diamond cubic elemental silicon, substitutional Se by r2SCAN with HSE06 band edges (remark: further charges may be stable) => unpaired electron count at charge +2 0.00, unpaired electron count at charge +1 1, unpaired electron count at charge 0 0.00